Calculated properties

Within DFT (PBEsol), GaAlSe3 (C2/m) is found to have a volume of the conventional unit cell (20 atoms) of 442.9 Å³. CsLuO<sub>2</sub> (P6<sub>3</sub>/mmc) was studied in DFT (PBE), where its volume of the conventional unit cell (8 atoms) equals 144.5 Å³. Within rev-vdW-DF2, PbICl (Pnma) is found to have a volume of the conventional unit cell (12 atoms) of 362.9 Å³. ZrNi<sub>5</sub> (Cmmm) was studied in DFT (r2SCAN), where its volume of the conventional unit cell (12 atoms) equals 144.4 Å³ and its volume per atom equals 12.03 Å³. Within DFT (PBEsol), TiPtGe<sub>2</sub> (Pmc2<sub>1</sub>) is found to have a volume of the conventional unit cell of 130.5 Å³ and a number of atoms in the cell of 8. Within DFT (r2SCAN), NiPt<sub>2</sub>Cu<sub>4</sub> (P1) is found to have a volume of the conventional unit cell of 176.4 Å³, a number of atoms in the cell of 14 and a volume per atom of 12.60 Å³. LiH2I (Cmcm) was studied in r2SCAN+rVV10, where its volume of the conventional unit cell equals 316.2 Å³, its number of formula units Z equals 4 and its volume per atom equals 19.76 Å³. Cd<sub>3</sub>SeTe<sub>2</sub> (P3m1) was studied in bond-order (force field), where its volume of the conventional unit cell (Z = 1) equals 190.5 Å³.